{"formula": "BaIr2GaP", "sg": "I4mm, No. 107", "case": "(101)-oriented surface, outermost layer P, subsurface Ir", "xc": "DFT-r2SCAN", "WF [eV]": 4.49}
{"formula": "ZrCo3B2", "sg": "P6/mmm, No. 191", "case": "(10-11)-oriented surface, outermost layer half a layer of Co, subsurface B", "xc": "DFT-r2SCAN", "WF [eV]": 4.60}
{"formula": "SrAuAl2", "sg": "Cmcm, No. 63", "case": "(001)-oriented surface, outermost layer Al, subsurface SrAu", "xc": "DFT-r2SCAN", "WF [eV]": 3.89}
{"formula": "Sc4RuCo", "sg": "I422, No. 97", "case": "(100)-oriented surface, 9.4 Å film", "xc": "DFT-r2SCAN", "WF [eV]": 2.54}
{"formula": "CuZnTe2", "sg": "I-42d, No. 122", "case": "(102)-oriented surface", "xc": "r2SCAN+rVV10", "WF [eV]": 5.47}
{"formula": "La2Pd2Au3", "sg": "C2/m, No. 12", "case": "(001)-oriented surface, 6.7 Å film", "xc": "DFT-PBEsol", "WF [eV]": 4.66}
{"formula": "TbAuIn", "sg": "P-62m, No. 189", "case": "(11-21)-oriented surface, outermost layer 2 Au, subsurface 2 Tb", "xc": "DFT-r2SCAN", "WF [eV]": 3.60}
{"formula": "Sc2S", "sg": "P4/nmm", "case": "(101) surface, 10.1 Å film", "xc": "DFT (LDA)", "WF [eV]": 2.90}